Calculated properties

compound	space group	method	remark	total spin moment [μB/formula unit]
ZnNa2Se2	Ibam	r2SCAN	-	0.00
C15 Pt2Gd	-	WC	-	0.00
NbLaO4	Cmc21	r2SCAN	-	0.00
Ba2CaRuO6	Fm-3m	PBEsol	not the ground state	1.89
ZnCuO2	P-4m2	optB88-vdW	doubtful: the run may have ended in a false, metastable or unconverged electronic or spin state	0.00
CoIr5	Pm	PBEsol	another spin order may be lower	1.84
MgZn2O3	Imm2	r2SCANh	-	0.00
Ti6MnCu	I4/mmm	r2SCAN	-	0.00